Computed values

Within spin-polarised G0W0 from r2SCAN (with r2SCAN+U's spin-orbit coupling added), tetragonal ZrMoO₄ in I4₁/amd, tetragonal (start: r²SCAN) is found to have a spin–orbit-corrected G₀W₀(r²SCAN) bandgap of 2.58 eV, an exchange splitting of the conduction band edge from G0W0 on top of r2SCAN including spin-orbit coupling of 0.32 eV and an E(lowest empty d) − E_CBM (G₀W₀/r²SCAN + SOC) of 0.00 eV.